VNi2Pd [P4/mmm] was studied in PET-OMat-S (machine-learned potential), where its conventional cell volume equals 49.97 Å³, its number of atoms in the cell equals 4 and its volume per atom equals 12.49 Å³. Ta2NbW3C3 [P3m1] was studied in PET-OMat-S (machine-learned potential), where its conventional cell volume equals 120.0 Å³ and its number of atoms in the cell equals 9. K5CuAs2 [P6_3/mmc] was studied in r²SCAN+rVV10, where its conventional cell volume (Z = 2) equals 521.4 Å³. Within r2SCAN meta-GGA, RbCdSbF6 [P3] is found to have a conventional cell volume (9 atoms) of 152.7 Å³. La6PtZn5 [Cmmm] was studied in r2SCAN meta-GGA, where its conventional cell volume (24 atoms) equals 625.9 Å³. Within MACE-MPA-0 (machine-learned potential), TaHfCo3Ga [P-6m2] is found to have a conventional cell volume of 163.1 Å³ and a number of atoms in the cell of 12. Rb2Hg(SeO3)2 [R-3m] was studied in r2SCAN meta-GGA, where its conventional cell volume (hexagonal axes, Z = 3) equals 580.1 Å³. Within r2SCAN meta-GGA, pseudobrookite ferric titanate is found to have a conventional cell volume (Z = 4) of 362.9 Å³. Within r2SCAN meta-GGA, Ba2InO3Br [P4/nmm] is found to have a conventional cell volume of 283.4 Å³ and a number of formula units Z of 2. Within r2SCAN meta-GGA, Ag4TiTe3S [Cm] is found to have a conventional cell volume of 495.0 Å³ and a number of formula units Z of 2. Within HSEsol, La3Rh2In3 [P-62m] is found to have a conventional cell volume (Z = 1) of 198.3 Å³. ZnBeGe2N4 [Pc] was studied in r2SCAN meta-GGA, where its conventional cell volume (16 atoms) equals 164.6 Å³ and its volume per atom equals 10.29 Å³.